Computed values

r2SCAN predicts that La2Pd2Zn15 [R-3m] has an ε″ (interband, 0.5 eV) of 126, an ε″ (interband, 0.75 eV) of 84, an ε″ (interband, 1 eV) of 57, an ε″ (interband, 1.25 eV) of 35, an ε″ (interband, 1.5 eV) of 27 and an ε″ (interband, 2 eV) of 21.
r2SCAN gives Ca2Ag4Zn3In [P-4m2] an ε″ (interband, 3 eV) of 2.9 and an ε″ (interband, 5 eV) of 4.1.
r2SCAN gives SrIr₃Cu₂ [P6/mmm] an ε″ (interband, 0.5 eV) of 80, an ε″ (interband, 0.75 eV) of 67, an ε″ (interband, 1 eV) of 44, an ε″ (interband, 1.25 eV) of 56, an ε″ (interband, 1.5 eV) of 44 and an ε″ (interband, 2 eV) of 24.
r2SCAN gives Zr4NiSi4 [C2/m] an ε″ (interband, 0.5 eV) of 40, an ε″ (interband, 0.75 eV) of 36, an ε″ (interband, 1 eV) of 30, an ε″ (interband, 1.25 eV) of 27, an ε″ (interband, 1.5 eV) of 25 and an ε″ (interband, 2 eV) of 19.
r2SCAN gives SrCaPd₂Al₄ [Amm2] an ε″ (interband, 3 eV) of 9.7 and an ε″ (interband, 5 eV) of 3.9.
r2SCAN gives Mg2Pd3Au3 [Pmmm] an ε″ (interband, 3 eV) of 9.4 and an ε″ (interband, 5 eV) of 4.8.
r2SCAN predicts that PtAgAu2 [P4/mmm] has an ε″ (interband, 0.5 eV) of 33, an ε″ (interband, 0.75 eV) of 26, an ε″ (interband, 1 eV) of 19, an ε″ (interband, 1.25 eV) of 19, an ε″ (interband, 1.5 eV) of 18 and an ε″ (interband, 2 eV) of 14.
r2SCAN predicts that Ni6GaTe2 [I4mm] has an ε″ (interband, 3 eV) of 7.5 and an ε″ (interband, 5 eV) of 6.6.